Calculated properties

crystal & symmetry & theory & result \\
\hline
strontium iron oxide (Sr$_2$Fe$_2$O$_5$) & Cmmm, orthorhombic & r²SCAN+U & volume of the conventional unit cell 233.8 Å³; number of atoms in the cell 18 \\
cadmium(II) sulfide & P6$_3$mc, hexagonal & CHGNet 0.3.0 (machine-learned potential) & volume of the conventional unit cell 419.3 Å³; number of formula units Z 8; volume per atom 26.20 Å³ \\
ruthenium cobalt silicide (RuCo$_3$Si$_4$) & R3, rhombohedral & SevenNet-l3i5 (machine-learned potential) & volume of the conventional unit cell (hexagonal axes, 24 atoms) 276.4 Å³; volume per atom 11.51 Å³ \\
AuAg$_4$In intermetallic & Pm, monoclinic & DFT (PBEsol) & volume of the conventional unit cell (6 atoms) 104.7 Å³ \\
cadmium zinc mercury telluride (Cd$_4$ZnHgTe$_6$) & P1, triclinic & DFT (PBEsol) & volume of the conventional unit cell 397.6 Å³; number of atoms in the cell 12 \\
CeBC3 & Amm2 & DFT (PBE) & volume of the conventional unit cell (20 atoms) 213.2 Å³ \\
dolomite (calcium magnesium carbonate) & - & HSE06 hybrid DFT & volume of the conventional unit cell (hexagonal axes, 30 atoms) 322.2 Å³; volume per atom 10.74 Å³ \\
Hf3GeO8 & Pmm2 & DFT (PBEsol) & volume of the conventional unit cell (12 atoms) 128.5 Å³; volume per atom 10.71 Å³ \\
AsGaO$_2$S & P4mm, tetragonal & DFT-LDA & volume of the conventional unit cell (Z = 1) 68.70 Å³ \\
PbSiP$_2$ & P3m1, trigonal & optB88-vdW & volume of the conventional unit cell (Z = 1) 108.8 Å³ \\
tin carbide (Sn$_5$C) & Pc, monoclinic & r2SCAN meta-GGA & volume of the conventional unit cell 1493 Å³; number of atoms in the cell 48 \\
titanium tantalum carbide (TiTa$_3$C$_2$) & P3m1, trigonal & HISS & volume of the conventional unit cell 80.53 Å³; number of formula units Z 1; volume per atom 13.42 Å³ \\